First-principles data

We ran r2SCAN on CsSbSe2 in R-3m and found that its enthalpy of formation is -0.76 eV per atom. We ran PBEsol on Al1 O4 Sc1 Zn1 in Imma and found that its enthalpy of formation is -2.79 eV per atom.